r²SCAN gives Nb substituting for Ta in TaCo3 (I4/mmm) (1 in 8) a DOS near EF (about ±0.4 eV) of 0.870 states/eV per atom, a spin polarization P close to the Fermi level of -64.66 %, a total magnetization of the cell of 23.16 Bohr magnetons and a largest local spin magnetic moment μ_spin of 1.265 Bohr magnetons.

r²SCAN predicts that Ca4SnAs (P4/mmm) has a mean Bader atomic volume of calcium of 17.4 Å3, a mean Bader atomic volume of tin of 68.1 Å3 and a mean Bader atomic volume of arsenic of 53.5 Å3.

r²SCAN gives fluorite-type PtAl2 (at 600 K) a cutoff frequency for 50% of the phonon heat transport of 76 cm^-1 and a cutoff frequency for 90% of the phonon heat transport of 253 cm^-1.

r2SCAN+rVV10 gives SrCa3Ni (Pmn21) a size of the Ni NMR quadrupolar coupling CQ of 5.22 MHz and a highest NQR transition frequency for Ni of 2.71 MHz.

r2SCAN shifted to the HSE06 gap gives Sr2BiGaO5 (Cmc21) a refractive index along the a axis at 589 nm of 2.18, a refractive index n along [010] at λ = 589 nm of 2.14 and a refractive index nc at 589 nm of 2.11.

r²SCAN predicts that C24H20BRb (I-42m) (remark: signs depend on the cell's orientation) has a frequency-doubling coefficient d14 of 0.51 pm/V.

r²SCAN predicts that MgTi3C (Pm-3m) has a formation energy of -0.4 eV atom⁻¹.

HSE gives holes trapped by the film itself in amorphous ZrO2 (mean over sites) (remark: this method missed its lab check; a learned potential made the glass) a vertical transition level (+1 → 0) relative to the valence band maximum of 2.56 eV and an unrelaxed charge transition level, energy below E_CBM, +1 → 0 in the +1 geometry of 2.65 eV.

r²SCAN predicts that Sr2PdRhO6 (C2/m) has a net spin moment of 0.3 μB per atom.

r2SCAN with spin–orbit coupling predicts that FePd3Pt2 (P21/m) has a magnetic anisotropy constant K of 1.16 MJ/m³, a MAE of 0.64 meV per magnetic atom, a μ₀H_a of 4.4 T, a hardness parameter κ of 1.83, a theoretical (BH)_max of 86 kJ/m³ and a spin-only magnetisation of 0.66 T.

r2SCAN+rVV10 gives C10H14ClNO3 (P21) a pressure derivative of the band gap of -80.0 meV/GPa, a calculated dE_g/d ln V of 1.04 eV, a calculated hydrostatic deformation potential of the lowest direct gap (dE/d ln V) of 1.14 eV and an incompressibility K of 13.0 GPa.

r2SCAN+rVV10 shifted to the HSE06 gap predicts that RbMgBrCl2 (P4/mmm) has an ordinary refractive index at 589 nm of 1.74 and a refractive index nc at 589 nm of 1.76.

r²SCAN predicts that TiWC (P21/c) has a titanium 3d density of states at the Fermi energy per eV per titanium atom of 0.37, a tungsten 5d density of states at the Fermi energy per eV per tungsten atom of 0.33 and a carbon 2p density of states at the Fermi energy per eV per carbon atom of 0.035.

r²SCAN predicts that Ca2NiAl4Si2 (I4/mmm) has a real permittivity ε′ at 633 nm of 17 and an imaginary part of the dielectric constant at a wavelength of 633 nm of 20.

HSE gives Al_C in C (Fd-3m) a charge-state transition level (1+/0) referenced to the VBM of 0.21 eV, a charge-state transition level (1+/0) under the CBM of 5.09 eV, a charge-state transition level (0/1-) referenced to the VBM of 0.98 eV and a charge-state transition level (0/1-) under the CBM of 4.32 eV.

r²SCAN gives NaLaCo4P4 (P4/mmm) a nearest-neighbour bond length d(Co–P) of 2.19 Å, a nearest-neighbour bond length d(Na–P) of 2.93 Å and a nearest-neighbour bond length d(La–P) of 3.15 Å.

r²SCAN predicts that Li6MoN4 (P42/nmc) (at 600 K) has a κL,a of 4.8 W m⁻¹ K⁻¹, a b-direction phonon thermal conductivity kph of 4.8 W m⁻¹ K⁻¹ and a c-axis lattice thermal conductivity of 4.8 W m⁻¹ K⁻¹.

LDA gives BaAuGe (P63/mmc) an average volume per atom of 27 Å³ per atom.

r2SCAN+rVV10 gives the (0001) surface of MoTe2 (P-6m2) (top layer Te, then Mo) a cleavage energy of 14.6 meV/Å² and a mean of the two principal surface stresses (tension positive) of 0.0 N/m.

Boltzmann equation in r2SCAN gives MgZn2Sb3 (P21/c) (temperature: 300) a direction-averaged lattice contribution to the thermal conductivity at 300 K from Boltzmann transport theory at the r2SCAN level of 1.29 W m⁻¹ K⁻¹, a κ_lat along the lowest-conductivity axis (T = 300 K, BTE, r²SCAN) of 1.09 W m⁻¹ K⁻¹, a highest-to-lowest directional ratio of lattice thermal conductivity κl at 300 K obtained by solving the BTE with r2SCAN force constants of 1.40, a r2SCAN BTE mode-averaged phonon linewidth normalized by frequency at 300 K of 4.73 % and a relative coherence contribution to the lattice thermal conductivity at 300 K (BTE, r2SCAN) of 14.55 %.

r²SCAN predicts that FeRh3 (P63/mmc) has an average volume per atom of 13 Å³ per atom.

r2SCAN+U predicts that MgCo5(P2O7)4 (P1) has a calculated band gap of 0.4 eV.

r2SCAN+rVV10 gives Ba2CdThS5 (Cmc21) a nearest-neighbour bond length d(Cd–S) of 2.46 Å, a nearest-neighbour bond length d(Th–S) of 2.75 Å and a nearest-neighbour bond length d(Ba–S) of 3.08 Å.

r2SCAN+U predicts that the (011) surface of FePO4 (Imma) has a surface IP of 8.2 eV.